Calculated properties

Na2AgAsI6 (No. 148)
functional: r²SCAN
volume of the conventional unit cell (hexagonal axes): 1051 Å³
number of formula units Z: 3